Calculated properties

Crystal; Space group; Functional; Remark; Result
CrTi3ZrN5; I4mm; RPBE; another spin order may be lower; net magnetic moment per formula unit 2.44 μB
TiSc2O5; Cmcm; HSE; -; magnetic moment per formula unit 0.00 μB
DyLiRb2Br6; Fm-3m; GGA-PBE; 4f moments left out; net magnetic moment per formula unit 0.00 μB
Ir3Cr2Ti; C2/m; r²SCAN; -; net moment per formula unit 0.00 μB
Al3Na4Ge3O12Br; P-43n; r²SCAN; -; total spin moment 0.00 μB/formula unit
In2C3N6; C2/m; r²SCAN+rVV10; -; total spin moment per formula unit 0.00 μB
GaIn3P4; P-43m; r²SCAN; -; total spin moment 0.00 μB per formula unit
KFe2O3; C2/m; PBE+U; another spin order may be lower; net magnetic moment 1.00 μB per formula unit
CoRu2; C2/c; GGA-PBEsol; -; total spin moment per formula unit 0.28 μB
Heusler HfCo2Sn; Fm-3m; GGA-PBEsol; -; total magnetic moment per formula unit 1.96 μB
Al2Sr3Ge2; Immm; r²SCAN; -; total magnetic moment 0.00 μB per formula unit
Os16CsSi14Sb2; I4/mmm; r²SCAN; -; magnetic moment 0.00 μB per formula unit
GaZnU; P6_3/mmc; PBEsol+D3(BJ)-ATM; another spin order may be lower; net magnetic moment 2.20 μB per formula unit
AlV2Ta; P4/mmm; r²SCAN; -; total magnetic moment 0.00 μB/formula unit
ε-iron monosilicide; P2_13; revPBE; -; total spin moment 0.00 μB/formula unit
Mn4YLaSi4; Cmmm; r²SCAN; another spin order may be lower; total magnetic moment 8.95 μB/formula unit
Pb2MgCa; P4/mmm; r²SCAN; -; magnetic moment 0.00 μB/formula unit
CrHfZr4N6; C2/m; HSE; another spin order may be lower; net moment 1.77 μB/formula unit
ZrLa2S5; Pnma; r²SCAN; -; total magnetic moment 0.00 μB per formula unit
BaPtC4N4; P4/mcc; rev-vdW-DF2; -; net moment 0.00 μB per formula unit
Ni12Cr2P7; P-6; GGA-PBE; another spin order may be lower; net moment per formula unit 4.0 μB
Fe5PtPdNi; Imma; GAM; another spin order may be lower; total spin moment 15.83 μB/formula unit
Ca2CuO3; Immm; revTPSS; in its own antiferromagnetic order; net moment 0.00 μB/formula unit
Pu3Fr2S6; C2/m; r²SCAN+rVV10; -; total magnetic moment 14.00 μB per formula unit
Ga2CS; I-42d; r²SCAN; -; net magnetic moment per formula unit 0.00 μB
Al5Co; I4/mcm; r²SCAN; -; total spin moment 0.00 μB per formula unit
Pt2Co3Mn3; P4mm; GGA-PBE; not the ground state; magnetic moment per formula unit 16.68 μB
InCoCuO4; Imma; r²SCAN+U; -; net magnetic moment 0.00 μB/formula unit
CsOsF6; R-3m; GGA-PBEsol; other calculations of this phase find no net moment; total spin moment 3.00 μB per formula unit
Fe2Co; Cmmm; PBEsol+SOC; -; net magnetic moment 6.82 μB per formula unit
Ta3Tl3O10; I4_1/amd; r²SCAN; -; magnetic moment 0.00 μB/formula unit
half-Heusler PtYbSb; -; r²SCAN+rVV10; the magnetic order is undecided; magnetic moment per formula unit 0.00 μB